Computed values

| compound | space group | case | functional | remark | result |
|---|---|---|---|---|---|
| Mn₂FeZn | Pmm2 | - | r2SCAN meta-GGA | - | net spin moment 0.0 μB per atom |
| Cu₅O₂(AsO₄)₂ | P1̄ | - | r²SCAN+U, with HSE06's ε∞ | - | maximum phonon frequency ω_max at Γ (with NAC) 896 cm⁻¹ |
| stannite Cu₂CdSiTe₄ | I4̄2m | substitutional antimony impurity at the copper site, 1-in-8 replacement | PBE0 | - | calculated maximum gap around the Fermi energy 1.495 eV; calculated energy gap between occupied and unoccupied states 1.495 eV |
| GdCu3Fe4O12 | Im-3 | - | r²SCAN+U | - | root-mean-square displacement of Gd along one axis at 298 K 0.076 Å; root-mean-square displacement of Cu along one axis at 298 K 0.060 Å; root-mean-square displacement of Fe along one axis at 298 K 0.062 Å; root-mean-square displacement of O along one axis at 298 K 0.073 Å |
| zincospiroffite (Zn₂Te₃O₈) | - | holes | r²SCAN with spin–orbit coupling | The holes are so heavy that they may hop rather than move in bands, which the calculation assumes | thermoelectric power at 600 K and a carrier density of 1e+18 cm⁻³ 810 uV/K; thermoelectric power at 600 K and a carrier density of 1e+19 cm⁻³ 612 uV/K; thermoelectric power at 600 K and a carrier density of 1e+20 cm⁻³ 413 uV/K; thermoelectric power at 600 K and a carrier density of 1e+21 cm⁻³ 213 uV/K |
| Ca2LaIr | Pnma | - | r2SCAN meta-GGA | - | heat of formation -0.4 eV per atom |
| Mg₂Zr₂Zn | I4/mmm | - | r2SCAN meta-GGA | - | DOS(EF) 0.59 per eV per atom |
| RhAu₂Bi₄ | C2/m | - | r²SCAN+rVV10 | - | average Bader charge of Rh -0.60 e; average Bader charge of Au -0.55 e; average Bader charge of Bi 0.42 e |